Computed values

Within r2SCAN+U, SrMgCr(PO4)2 in P-1 (at 300 K) is found to have a ρc_v of 2.37 MJ/(m³ K). Within DFT-r2SCAN, Sc6RuIn3 in P2_1/m is found to have a largest sphere-integrated spin magnetic moment of 0.45 μ_B.